Compound	Space group	Functional	First-neighbor distance r(P–O) [Å]	First-neighbor distance r(Nd–O) [Å]
NdPO4	P6_222, No. 180	r²SCAN	1.54	2.42